## ZnCm2(SO4)2(TeO3)2 [P-1, triclinic]
r2SCAN results
heat of formation: -2.01 eV atom⁻¹

## YPt2Zn5 [Immm]
r2SCAN results
heat of formation: -0.58 eV atom⁻¹